Within PBEsol, monoclinic MgCdS2 in Cm is found to have a cell volume of 376.4 Å³, a number of formula units Z of 4 and a volume per atom of 23.53 Å³.
Within SevenNet-0 (machine-learned potential), V4Ni3Co in P4/mmm is found to have a cell volume (8 atoms) of 99.16 Å³.
Within PET-OMat-S (machine-learned potential), trigonal Co6PtNi2 in P-3m1 is found to have a cell volume (9 atoms) of 104.3 Å³.
Within N12, tetragonal Ba2Sr2Sb2O in I4/mmm is found to have a cell volume of 451.5 Å³ and a number of atoms in the cell of 14.